Formula & Space group & Case & Functional & Remark & Result \\
\hline
3R-molybdenum ditelluride & R3m & Te-site vacancy, at (0, 0, 0.25), Wyckoff 3a & r2SCAN+rVV10 with HSE06 band edges & further charges may be stable & (0/1-) level relative to the valence band maximum 0.82 eV; (0/1-) level's depth below the conduction band minimum 0.43 eV \\
AlGaN2(000-1)/Hf5Ge3 interface & - & - & r2SCAN with HSE06 band edges & this method failed its lab check & n-type barrier height 1.78 eV; p-type barrier height 2.40 eV \\
monoclinic SrBiF7 & P2_1/m & - & r²SCAN & - & root-mean-square displacement of strontium atoms along a at 298 K 0.107 Å; rms displacement of Sr along the b axis at 298 K 0.102 Å; Sr c-axis RMS displacement at 298 K 0.089 Å; root-mean-square displacement of bismuth atoms along a at 298 K 0.084 Å; rms displacement of Bi along the b axis at 298 K 0.085 Å; Bi c-axis RMS displacement at 298 K 0.081 Å \\
cation-ordered rock salt lithium orthoniobate & - & O interstitial & HSE & - & ZPL (e⁻ capture at q = +1) 4.47 eV; reorganization energy for electron capture by the q = +1 defect 1.69 eV; ⟨ħω⟩ (e⁻ capture, initial q = +1) 91 meV; lower bound to the Huang-Rhys S factor for electron capture at a centre in charge state +1 18.6; classical barrier for nonradiative electron capture in the +1 charge state 1.14 eV; emission peak energy for radiative electron capture in charge state +1 2.78 eV \\
Ag(001) deposited on Cu2O(111) (cuprite type) & - & - & r2SCAN+rVV10 & this method failed a lab check: a work of adhesion's change between two substrates & work of separation W_sep 1.64 J m-2; work of adhesion (capped at twice the metal surface energy) 1.64 J m-2; contact angle 75 degrees \\
Ni2Pt & I41/amd & - & r²SCAN & - & net magnetization 0.7 μB/atom \\
hexagonal V2AlC(0001) with a cubic ZrN(100) overlayer & - & - & r2SCAN+rVV10 & - & work of separation W_sep 2.80 J m-2; minimum distance across the interface d_min 2.07 Å; contact potential difference -2.68 eV \\
Ru34SiO2 & P-3m1 & - & r²SCAN & - & net magnetization 0.0 μB/atom \\
rhombohedral KNdS2(10-14) with a hexagonal Tc(10-10) overlayer & - & - & r2SCAN+rVV10 & - & minimum distance across the interface d_min 2.38 Å; interfacial dipole 1.74 eV \\
monoclinic C7H15NaO7Te & P2_1 & - & r2SCAN+rVV10 & - & electron effective mass m* 2.00 mₑ \\
CsK2LiCl4 & Cmmm & - & rev-vdW-DF2 & doubtful & hole effective mass (harmonic mean over directions) 1.682 mₑ \\
LaAu4In2 & I4/mmm & - & r²SCAN & - & magnitude of the In quadrupole coupling constant 13.6 MHz; highest pure quadrupole resonance frequency of indium 2.27 MHz \\